First-principles data

Task: estimate the r2SCAN result for ordered AlAs0.5Sb0.5 in Pmc21.
Answer: electron effective mass 0.20 electron masses

Task: estimate the HSE06 result for C8H8CdN4S2 in C2/c.
Answer: calculated least direct gap 4.37 eV and calculated band gap with spin-orbit coupling 4.37 eV

Task: estimate the r2SCAN+rVV10 result for Cs3Nb2Cl9 in P63/mmc (at 300 K).
Answer: frequency below which heat is carried (50%) 26 cm-1 and frequency below which heat is carried (90%) 64 cm-1

Task: estimate the HSE06 result for BaCo3O6 in C2/m.
Answer: sizes of the largest moments within atomic spheres (Co) 1.04 μB

Task: estimate the HSE06 result for Ag2ZnBr2I2 in P1.
Answer: volume 34.4 Å³ per atom

Task: estimate the r2SCAN result for Li6AuSn in R-3m.
Answer: formation energy -0.41 eV per atom

Q: What does r2SCAN give for Ruddlesden–Popper Sr3Ti2O7 in I4/mmm?
A: The mean longitudinal polar phonon is 79 meV.

Q: What does r2SCAN+DMFT at 600 K with J = 0.55 eV and a fixed double counting, paramagnetic, from the conductivity under 0.5 eV give for ZrMn6GaSn5 in P-6m2 (j: 0.55, double counting: fixed, bands: r2scan, kelvin: 600, wavelength: 5000)?
A: The plasma energy of the conductivity under 0.5 eV by DMFT is 3.37 eV.

Q: What does r2SCAN with spin–orbit coupling give for holes in NbOCl3 in P-421m (remark: The holes are so heavy that they may hop rather than move in bands, which the calculation assumes)?
A: The highest power factor over relaxation time (300 K) is 12 ×10¹⁰ W/(m K² s).

Task: estimate the r2SCAN result for HfPtGa2 in Cmcm.
Answer: field gradient Vzz (Ga) 2.62 ×10²¹ V/m² and field gradient's asymmetry (Ga) 0.38

Q: What does HSE06 with spin–orbit coupling give for free holes in AsTeSe2 in P1?
A: The Seebeck coefficient at 300 K (doping 1e+18 per cm³) is 507 μV/K, the Seebeck coefficient at 300 K (doping 1e+19 per cm³) is 312 μV/K, the Seebeck coefficient at 300 K (doping 1e+20 per cm³) is 135 μV/K and the Seebeck coefficient at 300 K (doping 1e+21 per cm³) is 35 μV/K.

Task: estimate the r2SCAN result for Al2CO in I-42d.
Answer: magnetic moment 0.00 μB per atom

Task: estimate the HSE06 result for the Zn5S2SeTe2 (11-20) surface in R3m (4.0 Å film).
Answer: surface ionization energy 6.32 eV

Q: What does r2SCAN+rVV10 give for C4H4ON2S in P-1?
A: The highest phonon frequency is 3236 cm-1, the highest longitudinal phonon frequency at gamma is 3236 cm-1, the mean phonon frequency is 1047 cm-1, the Debye temperature of the mean phonon frequency is 2008 K, the widest phonon gap is 1294 cm-1 and the zero point energy is 194.7 meV/atom.

Q: What does r2SCAN give for Pd2P2O7 in C2/c (at 300 K)?
A: The median free path (heat carriers) is 73 nm, the median speed (heat carriers) is 3.1 km/s and the median lifetime (heat carriers) is 21 ps.

Task: estimate the r2SCAN with HSE06 band edges result for Li on Mg's site in MgZn3Se4 in I-42m (remark: further charges may be stable).
Answer: unpaired electrons (charge 0) 1 and unpaired electrons (charge -1) 0.00

Task: estimate the r2SCAN with HSE06 band edges result for a V_Na center in Na2Li(NH2)3 in P42/m (site 2a at 0 0 0, in equilibrium with the phases into which the crystal would decompose) (remark: further charges may be stable).
Answer: formation energy with Fermi level at valence band top (charge 0) 1.99 eV and formation energy with Fermi level at valence band top (charge -1) 3.32 eV

Q: What does r2SCAN+rVV10 give for Y4Rh3Bi8 in P-4m2?
A: The states at the Fermi level per eV per atom of its element (Y 4d) is 0.57, the states at the Fermi level per eV per atom of its element (Rh 4d) is 0.86, the states at the Fermi level per eV per atom of its element (Bi 6s) is 0.028 and the states at the Fermi level per eV per atom of its element (Bi 6p) is 0.46.

Task: estimate the r2SCAN with HSE06's shift result for amorphous Ge43Si21S36 (remark: a learned potential made the glass).
Answer: refractive index at 1550 nm 3.403

Q: What does r2SCAN give for Ni5Zn4In in P4/mmm?
A: The interband ε2 (3 eV) is 6.6 and the interband ε2 (5 eV) is 7.0.

Q: What does HSE06 give for a N_Se center in In6Se7 in P21/m (site 2e at 0.16 0.25 0.49) (remark: further charges may be stable)?
A: The transition level above valence band (+1/-1) is 0.03 eV and the transition level below conduction band (+1/-1) is 0.28 eV.

Task: estimate the r2SCAN result for Sc2IrGe2 in C2/m.
Answer: reflectance (450 nm) 45 %, reflectance (550 nm) 50 %, reflectance (633 nm) 48 % and reflectance (650 nm) 47 %

Task: estimate the r2SCAN+rVV10 result for glassy Hf0.8Zr0.11Mg0.09OxNy (N/(N+O) = 0.35) (remark: a learned potential made the glass; this method failed its lab check; its conductivities tend to be low).
Answer: Allen-Feldman thermal conductivity at 300 K 0.822 W/(m K) and thermal diffusivity at 300 K 0.331 mm²/s

Task: estimate the GAM result for δ-AuSn in P63/mmc (+0.5% uniaxial strain along [0001]).
Answer: lowest optical phonon at the zone centre (negative if imaginary) 49.09 cm⁻¹